Simulation summary

Y12Mn5C15 [P-62m] | DFT-r2SCAN | energy liberated by reaction with solid Al 0.50 eV per Al atom | first-stage gravimetric Al uptake capacity 33.7 %
Ba3O [Cmme] | DFT-r2SCAN (remark: the crystal is unstable) | energy liberated by reaction with solid Al 1.07 eV per Al atom